Calculated properties

formula  symmetry  case  theory  remark  result
Fe3AlC  R-3m  neutral Al vacancy, Al-rich  DFT-r2SCAN  -  formation energy before relaxation 2.84 eV; net magnetic moment change Δμ 0.6 μB
Co3 Ti2 Y1  #123  -  DFT-r2SCAN  metallic, and in good metals electrons carry most of the heat  ratio of bulk to shear moduli (K/G) 1.67; speed of longitudinal sound waves 5.83 km/s; transverse sound velocity 3.37 km/s; average sound speed v$_{avg}$ 3.74 km/s; Debye temperature T$_D$ 450 K; lower limit of lattice thermal conductivity 1.1 W m-1 K-1
Ag1 Er1 O8 W2  #12  at 300 K  DFT-r2SCAN  -  lattice thermal conductivity κ$_L$ in the a direction 1.4 W m-1 K-1; b-axis lattice thermal conductivity 1.4 W m-1 K-1; κ$_L$ along c 1.3 W m-1 K-1
cesium trifluoromethoxide  #14  -  DFT-r2SCAN  -  vibrational free energy at 50 K 74 meV per atom; vibrational free energy at 100 K 68 meV per atom; vibrational free energy at 200 K 48 meV per atom; vibrational free energy at 298 K 20 meV per atom; vibrational free energy at 600 K -99 meV per atom; vibrational free energy at 1000 K -310 meV per atom
Cs3 Hf1 S8 Y3  #166  -  r2SCAN+rVV10  -  energy offset between the first and second valence bands 0.00 eV
As2 La6 P3 Te1  #12  -  r2SCAN+rVV10  -  occupied As 4p band centre relative to E$_F$ -2.07 eV; n(P 3p) per atom summed over filled states 3.8; occupied P 3p band centre relative to E$_F$ -2.31 eV; n(Te 5s) per atom summed over filled states 1.6; occupied Te 5s band centre relative to E$_F$ -11.74 eV; n(Te 5p) per atom summed over filled states 4.4
Os1 Sn1 Th2  #11  (100) face  r2SCAN+rVV10  -  E$_{surf}$ 1.16 J/m^2
calcium zirconium borate  #148  -  DFT-r2SCAN  -  ratio of bulk to shear moduli (K/G) 2.09; speed of longitudinal sound waves 7.43 km/s; transverse sound velocity 4.02 km/s; average sound speed v$_{avg}$ 4.48 km/s; Debye temperature T$_D$ 594 K; lower limit of lattice thermal conductivity 1.7 W m-1 K-1
Sc5 Se2  #15  -  DFT-r2SCAN  -  N(E$_F$) 0.94 per eV per atom
In2 O6 Zn3  #160  -  DFT-r2SCAN  signs depend on the cell's orientation  piezoelectric stress coefficient e$_{15}$ -0.04 C m⁻²; piezoelectric stress coefficient e$_{22}$ -0.06 C m⁻²; piezoelectric stress coefficient e$_{31}$ 0.17 C m⁻²; piezoelectric stress coefficient e$_{33}$ 0.74 C m⁻²
Cd5 Hg1 S4 Te2  #156  -  DFT (LDA)  doubtful: it includes the strain energy of another functional's geometry  formation energy -0.45 eV/atom
Pd7Pt4Ag  P-3m1  -  DFT-r2SCAN  -  size of the spin moment per platinum atom with spin-orbit interaction included 0.11 μB; net spin magnetic moment including spin–orbit interaction 1.29 μB per formula unit
Ce1 Li1 Na1 S3  #11  -  DFT-r2SCAN  -  energy above the hull (EAH) 37 meV per atom; E$_{coh}$ 4.34 eV/atom; density 3.35 g/cm3
Li2 O6 Te1 W1  #14  at 300 K  DFT-r2SCAN  -  median MFP of heat-carrying phonons 22 nm; thermal-conductivity-weighted median phonon group velocity 2.3 km/s; median lifetime of heat-carrying phonons 9.2 ps
Ni(111) on CaZrO3(001) (orthorhombic perovskite structure)  -  -  r2SCAN+rVV10 with HSE06 band edges  -  n-type barrier height 2.09 eV
Cs2Pd4U6S17  P4/mnc  -  DFT-r2SCAN  -  net magnetization 0.41 μB per atom